Computed values

SevenNet-l3i5 (machine-learned potential) run on Nb5Mo4Co [P4/mmm] (remark: without LO-TO splitting) finished: maximum zone-center phonon frequency (no LO-TO splitting) = 200 cm-1
r2SCAN+D3(BJ) run on C22H14N2 [P21/c], at 1.5 GPa (remark: without LO-TO splitting) finished: maximum zone-center phonon frequency (no LO-TO splitting) = 3562 cm-1
r2SCAN run on SrPbCdO2Br2 [Cm] (remark: without LO-TO splitting) finished: maximum zone-center phonon frequency (no LO-TO splitting) = 512 cm-1
PET-OMAD-S (machine-learned potential) run on HfGe [Fm-3m] (remark: without LO-TO splitting) finished: maximum zone-center phonon frequency (no LO-TO splitting) = 228 cm-1
r2SCAN run on Rh4NiAu [P4/mmm] (remark: without LO-TO splitting) finished: maximum zone-center phonon frequency (no LO-TO splitting) = 242 cm-1
r2SCAN+D3(BJ) run on CH5NO2 [Pc], at 4 GPa (remark: without LO-TO splitting) finished: maximum zone-center phonon frequency (no LO-TO splitting) = 3319 cm-1
HISS run on Pd2Ag2Zn [I4/mmm] (remark: without LO-TO splitting) finished: maximum zone-center phonon frequency (no LO-TO splitting) = 209 cm-1
PET-OMat-S (machine-learned potential) run on LaOsSi3 [I4mm], -3% biaxial strain in the (001) plane, other dimensions held (remark: without LO-TO splitting) finished: maximum zone-center phonon frequency (no LO-TO splitting) = 417 cm-1
PBEsol run on ZrPtNi4 [F-43m], at 5 GPa (remark: without LO-TO splitting) finished: maximum zone-center phonon frequency (no LO-TO splitting) = 403 cm-1
PET-OMAD-S (machine-learned potential) run on B5PBi2Sb2 [Imm2] (remark: without LO-TO splitting) finished: maximum zone-center phonon frequency (no LO-TO splitting) = 642 cm-1
r2SCAN run on Ba2Tb2Cu2Ti2O11 [P4/mmm] (remark: has imaginary modes; without LO-TO splitting) finished: maximum zone-center phonon frequency (no LO-TO splitting) = 761 cm-1
r2SCAN run on Sm2MgIrO6 [P21/c] (remark: without LO-TO splitting) finished: maximum zone-center phonon frequency (no LO-TO splitting) = 690 cm-1